With GFN1-xTB (tight binding), we obtain for GeSi₂Sn₃ [Imm2] a unit cell volume of 329.5 Å³ and a number of atoms in the cell of 12.
Calculations on FNaO₂Se [P2₁/m] with SevenNet-0 (machine-learned potential) yield a unit cell volume of 160.9 Å³ and a number of formula units Z of 2.
With DFT-r2SCAN, we obtain for Y2PtAg [Amm2] a unit cell volume of 185.7 Å³, a number of atoms in the cell of 8 and a volume per atom of 23.21 Å³.
Calculations on Ti₄W [I4/m] with DFT-PBEsol yield a unit cell volume of 163.4 Å³ and a number of atoms in the cell of 10.
Calculations on MnVRh2 [P4/mmm] with SevenNet-l3i5 (machine-learned potential) (remark: not the ground state; doubtful: it relaxed to a cell whose proportions differ from the given one's by over 8%) yield a unit cell volume of 167.0 Å³ and a number of formula units Z of 3.
With DFT-r2SCAN, we obtain for Ag₂GeS₄Sr [Pmn2₁] a unit cell volume of 385.6 Å³ and a number of atoms in the cell of 16.
Calculations on zinc-blende ZnS [F-43m] with revPBE+D3(BJ) yield a unit cell volume of 153.1 Å³ and a number of formula units Z of 4.
Calculations on CGe [R3̄m] with DFT-PBEsol yield a unit cell volume (hexagonal axes, 12 atoms) of 146.9 Å³.